First-principles data

r²SCAN+rVV10 run on PbSe (Pm-3m) (remark: has imaginary modes) finished: largest imaginary phonon frequency = -96 1/cm, maximum phonon wavenumber = 145 1/cm
r²SCAN+U+rVV10 run on FeI3Br4 (Imm2) finished: electron effective mass along [010] = 2.4 m0, effective electron mass in the c direction = 6.3 m0, electron effective mass along the a axis = 20 m0
r²SCAN+rVV10 run on Rb2PbGeI6 (No. 225) finished: formation energy from the elements = -0.9 eV per atom
r2SCAN run on YIrGe (P-62m) finished: formation energy from the elements = -1.0 eV per atom
HSE06+D3 run on barium zinc fluoride (No. 36) finished: optical permittivity ε_opt = 2.32
RPBE run on Cr2MnC2 (No. 62), (001) slab finished: Ead of H using RPBE = -0.79 eV
r2SCAN run on HgAlSI (No. 156) finished: effective mass of electrons = 0.27 m0
r²SCAN+rVV10 run on SnGe2S6 (No. 15) finished: main component Vzz of the EFG tensor at Sn = -4.44 ×10²¹ V/m², EFG asymmetry (Sn) = 0.72, main component Vzz of the EFG tensor at Ge = 3.00 ×10²¹ V/m², EFG asymmetry (Ge) = 0.92, magnitude of the Ge quadrupole coupling constant = 14.2 MHz, highest ν_NQR(Ge) = 2.20 MHz
r2SCAN run on Sc4PSe3 (No. 65) finished: Drude plasma energy ħΩ_p = 3.52 eV, rms electron group velocity at EF = 4.51 ×10⁵ m/s, ρ·λ = 19.1 ×10⁻¹⁶ Ω m², plasma frequency along the direction where it is lowest = 3.19 eV, largest principal value of ωp = 3.68 eV, resistivity scaling figure of merit ρλ for the best axis = 17.4 ×10⁻¹⁶ Ω m²
r²SCAN+U run on Zn2NiSbO6 (No. 11) finished: magnetic moment per atom = 0.0 Bohr magnetons per atom
WC run on Rh4AgLi (No. 47) finished: density of states within about 0.2 eV of the Fermi energy = 1.219 states/eV per atom
r²SCAN+rVV10 with HSE06 band edges run on bismuth oxyiodate (No. 29), V_Bi finished: number of unpaired spins in charge state +2 = 1, number of unpaired spins in charge state +1 = 2, number of unpaired spins in charge state -3 = 0.00
HSE06 run on AgCoP (No. 216) finished: formation energy from the elements = 0.1 eV per atom
r2SCAN run on PtCrSnO6 (No. 102) finished: volume magnetization μ0M = 0.24 T
r²SCAN+D3(BJ) run on ZrPb2S5Se (No. 156), on the lattice of ZrSn2S5Se finished: lowest ω_opt(Γ) (< 0 if imaginary) = 18.80 1/cm
r²SCAN+U run on Rb2UI2Br4 (No. 12) finished: minimum uranium–bromine bond distance d_min = 2.77 Å, minimum uranium–iodine bond distance d_min = 3.05 Å, minimum rubidium–bromine bond distance d_min = 3.61 Å
r2SCAN run on Sc4Rh3Pt (No. 166) finished: minimum scandium–rhodium bond distance d_min = 2.77 Å, minimum scandium–platinum bond distance d_min = 2.80 Å
rev-vdW-DF2 run on BiSbTe3 (No. 160) finished: crystallographic density Dx = 7.01 g/cm3, energy above the convex hull of competing phases = 1 meV/atom
r2SCAN run on La2Ni2Zn (No. 127) finished: imaginary part of the dielectric constant due to interband transitions at 3 eV = 10, imaginary part of the dielectric constant due to interband transitions at 5 eV = 6.6
PET-OMAD-S (machine-learned potential) run on InGaSe2 (No. 11) finished: volume per atom = 29 Å^3/atom
r²SCAN + SOC run on Ba2CdTe2F2 (No. 115) finished: spin-orbit-induced spin splitting in the valence band = 0.00 meV, valence-band spin-splitting coefficient α = 0.13 eV Å, SOC-induced conduction-band spin splitting = 8 meV, conduction band spin splitting parameter αc = 0.26 eV Å
r²SCAN+U run on Sr3MnTi2O9 (P-3m1) finished: maximum phonon wavenumber = 834 1/cm, maximum ωLO(Γ) = 833 1/cm, DOS-weighted average phonon frequency ωav = 332 1/cm, TD derived from the average phonon frequency = 638 K, width of the widest forbidden frequency range between phonon bands = 182 1/cm, zero-point vibrational energy (ZPVE) = 61.8 meV/atom
MACE-MPA-0 (machine-learned potential) run on UNiCu4 (No. 216) finished: isotropic shear modulus μ (Hill approximation) = 50.96 GPa, Young's modulus E in the Hill approximation = 135.0 GPa, second-order elastic constant C11 = 191.5 GPa, second-order elastic constant C12 = 96.03 GPa, second-order elastic constant C44 = 53.24 GPa, Poisson's ratio (Hill) = 0.324
r2SCAN run on CoCu (No. 166) finished: Bader volume averaged over Co sites = 11.0 Å³, Bader volume averaged over Cu sites = 11.3 Å³
r2SCAN run on BiAlO3 (Pmc21) (remark: signs depend on the cell's orientation) finished: piezoelectric strain coefficient d15 = 50.4 pC/N, piezoelectric strain coefficient d24 = 60.2 pC/N, piezoelectric strain coefficient d31 = -10.4 pC/N, piezoelectric strain coefficient d32 = 18.0 pC/N, piezoelectric strain coefficient d33 = 24.8 pC/N
r2SCAN run on chalcopyrite BeSnN2 finished: energy above hull (E_hull) = 85 meV/atom, E_coh = 4.59 eV per atom, crystallographic density Dx = 5.87 g/cm3, formation energy with SOC = -0.426 eV per atom
r2SCAN run on β-gallium oxide, migration of the H interstitial, singly positive finished: migration energy (Em) parallel to [0 1 0] = 0.34 eV, diffusion barrier in the (0 0 1) plane (upper limit) = 1.13 eV, 3D migration energy Em (upper bound) = 1.29 eV
r2SCAN run on TiIr4Al3 (No. 139) finished: orbital-resolved DOS at EF for Ti 3d (eV⁻¹ per Ti atom) = 0.44, orbital-resolved DOS at EF for Ir 5d (eV⁻¹ per Ir atom) = 0.32, orbital-resolved DOS at EF for Al 3p (eV⁻¹ per Al atom) = 0.11
r²SCAN+rVV10 run on BaAgBiS3 (No. 11) finished: maximum phonon wavenumber = 270 1/cm, maximum ωLO(Γ) = 270 1/cm, DOS-weighted average phonon frequency ωav = 137 1/cm, TD derived from the average phonon frequency = 264 K, width of the widest forbidden frequency range between phonon bands = 0 1/cm, zero-point vibrational energy (ZPVE) = 25.5 meV/atom
r2SCAN run on YRh2PtB (No. 123) finished: √⟨u²⟩ per Cartesian component for Y at 0 K = 0.037 Å, √⟨u²⟩ per Cartesian component for Rh at 0 K = 0.036 Å, √⟨u²⟩ per Cartesian component for Pt at 0 K = 0.032 Å, √⟨u²⟩ per Cartesian component for B at 0 K = 0.058 Å
r2SCAN run on CaCo4As12 (Im-3) finished: density of states at the Fermi energy = 0.34 per eV per atom
r²SCAN+rVV10 run on Rb3Sr2PaSe6 (C2/m) finished: Rb 4p orbital occupancy per atom = 6.0, mean energy of the filled rubidium 4p states measured from the valence band edge = -10.10 eV, Pa 6d orbital occupancy per atom = 2.8, Pa 5f orbital occupancy per atom = 1.7, mean energy of the filled protactinium 5f states measured from the valence band edge = -0.59 eV, Se 4p orbital occupancy per atom = 5.0